Simulation summary

NaPCO (space group R3m, no. 160); PBEsol; unit cell volume (hexagonal axes, 12 atoms): 248.9 Å³
MnRh2TeSe3 (space group Imm2, no. 44); r²SCAN+rVV10; unit-cell volume: 604.5 Å³; number of atoms in the cell: 28